Calculated properties

Task: estimate the MACE-MPA-0 (machine-learned potential) result for Na3Au3Sb2 (space group R-3m).
Answer: volume of the conventional unit cell (hexagonal axes, Z = 3) 620.7 Å³ and volume per atom 25.86 Å³